{"compound": "walstromite (BaCa2O9Si3)", "system": "vacancy on the oxygen sublattice, Wyck. 2i, x/a = 0.23, y/b = 0.6, z/c = 0.88", "method": "DD-RSH-CAM", "transition level ε(+2/0) measured from the VBM [eV]": 4.26, "transition level ε(+2/0) measured down from the CBM [eV]": 4.43, "transition level ε(0/−1) measured from the VBM [eV]": 7.93, "transition level ε(0/−1) measured down from the CBM [eV]": 0.76, "transition level ε(−1/−2) measured from the VBM [eV]": 8.59, "transition level ε(−1/−2) measured down from the CBM [eV]": 0.10}
{"compound": "Li2ClBr", "space_group": "P-4m2", "method": "DFT-r2SCAN", "remark": "without LO-TO splitting", "highest Γ-point phonon frequency [cm-1]": 383}
{"compound": "CeSn3", "space_group": "Pm-3m", "system": "(110) face, outermost layer 2 Sn, subsurface CeSn", "method": "DFT-r2SCAN", "work function Φ [eV]": 4.23}
{"compound": "Sc4IrAl", "space_group": "F-43m", "method": "DFT-r2SCAN", "slope of ln(magnetic moment) vs. ln(volume)": 3.26, "inverse volume compressibility [GPa]": 86.1}
{"compound": "Be12Mo", "space_group": "I4/mmm", "method": "DFT-r2SCAN", "remark": "metallic, and in good metals electrons carry most of the heat", "ratio of bulk to shear moduli (K/G)": 0.88, "speed of longitudinal sound waves [km s⁻¹]": 10.8, "S-wave velocity V_S [km s⁻¹]": 7.27, "mean acoustic wave velocity [km s⁻¹]": 7.94, "Debye temperature (Θ_D) [K]": 1163, "minimum lattice thermal conductivity [W m⁻¹ K⁻¹]": 3.4}
{"compound": "AgAlO8Si3", "space_group": "P-1", "method": "DFT-r2SCAN", "avg. Bader vol. (Ag) [Å³]": 20.8, "avg. Bader vol. (Al) [Å³]": 3.5, "avg. Bader vol. (Si) [Å³]": 2.7, "avg. Bader vol. (O) [Å³]": 17.1}
{"compound": "Al4Co3Pt", "space_group": "P4/mmm", "method": "DFT-r2SCAN", "unscreened intraband plasma energy [eV]": 4.48, "lowest plasmon excitation energy [eV]": 20.03, "percentage of solar radiation absorbed by an opaque slab [%]": 46, "VLT (10 nm film) [%]": 34, "average interband contribution to Im(ε) in the 800–2500 nm range": 23}
{"compound": "RbF (100)/rhombohedral BaTiO3 (11-20) heterojunction", "method": "r²SCAN+rVV10 with HSE06 band edges", "band offset VBM(RbF) − VBM(BaTiO3) [eV]": -2.16, "band offset CBM(RbF) − CBM(BaTiO3) [eV]": 1.92}
{"compound": "C8H14ClGaN6S2", "space_group": "P-1", "method": "r²SCAN+rVV10", "n-type DOS effective mass [mₑ]": 4.4, "conduction band effective density of states N_c at 300 K [cm^-3]": 2.3e+20, "energy difference between the first and second conduction bands [eV]": 0.20, "hole effective mass [mₑ]": 5.6, "valence band DOS mass [mₑ]": 10, "N_v at 300 K [cm^-3]": 8.1e+20}
{"compound": "BeTe2Zn", "space_group": "R3m", "method": "r²SCAN and r²SCAN+rVV10", "remark": "signs depend on the cell's orientation", "lattice contribution to the linear electro-optic coefficient r33 [pm/V]": 0.25, "lattice contribution to the linear electro-optic coefficient r22 [pm/V]": -0.25, "lattice contribution to the linear electro-optic coefficient r51 [pm/V]": -0.12, "lattice contribution to the linear electro-optic coefficient r13 [pm/V]": -0.28}
{"compound": "SrMgBe2H8", "space_group": "P-3", "method": "DFT-r2SCAN", "mean net atomic charge of Sr from Bader analysis [e]": 1.58, "mean net atomic charge of Mg from Bader analysis [e]": 1.70, "mean net atomic charge of Be from Bader analysis [e]": 1.63, "mean net atomic charge of H from Bader analysis [e]": -0.82}
{"compound": "ordered SrSe0.75S0.25", "space_group": "R-3m", "system": "calculated at 600 K", "method": "r²SCAN+rVV10", "grain-interior phonon thermal conductivity parallel to a at 100 nm grain size [W m⁻¹ K⁻¹]": 3.3, "b-axis lattice thermal conductivity of a single 100 nm grain [W m⁻¹ K⁻¹]": 3.3, "κ_L ∥ c (within one 100 nm grain) [W m⁻¹ K⁻¹]": 2.9}
{"compound": "Ag2RbS4Sb", "space_group": "P3221", "method": "r²SCAN+rVV10", "ratio of bulk to shear moduli (K/G)": 2.64, "speed of longitudinal sound waves [km s⁻¹]": 3.60, "S-wave velocity V_S [km s⁻¹]": 1.80, "mean acoustic wave velocity [km s⁻¹]": 2.02, "Debye temperature (Θ_D) [K]": 203, "minimum lattice thermal conductivity [W m⁻¹ K⁻¹]": 0.45}
{"compound": "Rb3Ag2SrF9", "space_group": "C2/m", "method": "DFT-r2SCAN", "electric field gradient (EFG) V_zz at silver nuclei [×10²¹ V/m²]": 4.19, "EFG asymmetry parameter η at the Ag site": 0.07, "electric field gradient (EFG) V_zz at strontium nuclei [×10²¹ V/m²]": -3.98, "EFG asymmetry parameter η at the Sr site": 0.31, "absolute value of the nuclear quadrupole coupling constant of strontium [MHz]": 29.4, "highest Sr NQR frequency [MHz]": 4.86}
{"compound": "CsLaBeSe3", "space_group": "Cmcm", "method": "r²SCAN+rVV10", "atomic volume [A^3/atom]": 31.4}
{"compound": "CuLa2O6Zr", "space_group": "P21/m", "method": "r²SCAN+U", "largest magnetic moment from the spin density integrated over an atomic sphere [μ_B]": 0.63, "splitting between spin-up and spin-down bands averaged over the top 1 eV of filled states [eV]": 0.013, "avg. spin splitting (CBM to CBM + 1 eV) [eV]": 0.004, "ΔE (lowest non-altermagnetic order minus lowest altermagnetic order) [meV per magnetic atom]": -0.1}
{"compound": "BaCa2(CO3)2F2", "space_group": "Cmcm", "system": "(100) surface, ending in CaO over 2 O and, on the other side, ending in BaF2 over CaO", "method": "DFT-r2SCAN", "mean surface energy γ [J/m^2]": 0.66, "energy of filled surface states above the top of the valence band [eV]": 0.12, "azimuthally averaged mean surface stress (tensile > 0) [N/m]": 0.5}
{"compound": "HgCr2Se4", "space_group": "Fd-3m", "method": "DFT-r2SCAN", "E_form [eV/atom]": -0.70}
{"compound": "Cr2Te4V", "space_group": "C2/m", "method": "Meep, on r²SCAN", "polarization extinction ratio (PER) of the wire grid at 365 nm [dB]": 24.8, "wire-grid polarizer transmittance at 365 nm [%]": 66}
{"compound": "CaMg3N4Si", "space_group": "I41/a", "system": "lithium-for-magnesium substitution, Wyckoff site 16f, x = 0.02, y = 0.09, z = 0.06", "method": "r²SCAN with HSE06 band edges", "remark": "further charges may be stable", "no-phonon line energy for electron trapping by the defect in charge state 0 [eV]": 2.88, "relaxation energy for electron capture in charge state 0 [eV]": 0.60, "mean phonon energy E_ph for capture of an electron by the 0 charge state [meV]": 71, "lower limit on the Huang–Rhys factor for electron capture by a center of charge 0": 8.4, "classical ΔE_b for nonradiative electron capture at charge 0 [eV]": 2.19, "emission peak energy for radiative electron capture in charge state 0 [eV]": 2.28}
{"compound": "Cr3Mg2O8", "space_group": "P63mc", "method": "r²SCAN+U", "elastic stiffness C11 [GPa]": 323, "elastic stiffness C12 [GPa]": 127, "elastic stiffness C13 [GPa]": 90.5, "elastic stiffness C33 [GPa]": 195, "elastic stiffness C44 [GPa]": 50.9}
{"compound": "CrReNi8", "space_group": "P4/m", "method": "MACE-MPA-0 (machine-learned potential)", "lowest zone-centre optic mode frequency (negative when imaginary) [cm-1]": 132.0}
{"compound": "calcium pentahydridoaluminate", "space_group": "P21/c", "method": "r²SCAN shifted to the HSE06 gap", "refractive index for 589 nm light polarised parallel to the b-axis": 2.00, "refractive index at 589 nm for light polarized at 52° to a": 2.03, "principal refractive index at 589 nm (axis inclined 14° to c)": 2.05}
{"compound": "AuCa5In4", "space_group": "P4/mmm", "method": "DFT-r2SCAN", "E_form [eV/atom]": -0.62}